r²SCAN+rVV10 predicts that rhombohedral SmOCl (space group R-3m) (temperature: 300) has a vdW-corrected r2SCAN phonon thermal conductivity κ_ph in the direction of best heat conduction at 300 K of 17.6 W m⁻¹ K⁻¹, an isotope-pure κ_ph at T = 300 K, averaged over directions (BTE, r2SCAN) of 12.71 W m⁻¹ K⁻¹, a four-phonon scattering fraction for heat-carrying modes at 300 K from the Boltzmann transport equation with r2SCAN of 4 % and a cutoff MFP giving half of the total lattice thermal conductivity at 300 K by the BTE with the r2SCAN meta-GGA of 47.2 nm.

r²SCAN+rVV10 predicts that trigonal MgGa2As2S4 (space group P-3m1) (temperature: 300) has a vdW-corrected r2SCAN phonon thermal conductivity κ_ph in the direction of best heat conduction at 300 K of 29.3 W m⁻¹ K⁻¹, an isotope-pure κ_ph at T = 300 K, averaged over directions (BTE, r2SCAN) of 20.16 W m⁻¹ K⁻¹, a four-phonon scattering fraction for heat-carrying modes at 300 K from the Boltzmann transport equation with r2SCAN of 12 % and a cutoff MFP giving half of the total lattice thermal conductivity at 300 K by the BTE with the r2SCAN meta-GGA of 76.8 nm.